r²SCAN predicts that interstitial Ni in amorphous In2O3 (mean over sites) (remark: the same calculation in HSE06 failed its lab check; a learned potential made the glass; only 2 of 6 sites gave a value) has a (+/2+) charge transition level above the VBM of 1.59 eV.
r²SCAN+rVV10 with HSE06 band edges predicts that Ni_W in hexagonal W2MoSe6 (P-6m2) has a (+/2+) charge transition level above the VBM of 0.15 eV, a (+/2+) charge transition level below the CBM of 1.38 eV, a (0/+) charge transition level above the VBM of 0.28 eV, a donor ionization energy (0/+) of 1.25 eV, an acceptor ionization energy (-/0) of 0.80 eV and a (-/0) charge transition level below the CBM of 0.74 eV.
r²SCAN+rVV10 with HSE06 band edges gives In on Ag's site in AgIn2PSe2 (I-4m2) (remark: further charges may be stable) a (+/2+) charge transition level above the VBM of 0.82 eV, a (+/2+) charge transition level below the CBM of 0.04 eV, a (0/+) charge transition level above the VBM of 0.85 eV and a donor ionization energy (0/+) of 0.01 eV.
r²SCAN+rVV10 with HSE06 band edges gives interstitial Se in Sc2GeSe4 (Fd-3m) (remark: further charges may be stable) a (2-/0) charge transition level above the VBM of 0.52 eV and a (2-/0) charge transition level below the CBM of 0.72 eV.